First-principles data

HSE06 run on Fe10CoPd (P-1) finished: volume of the unit cell = 150.2 Å³, number of formula units Z = 1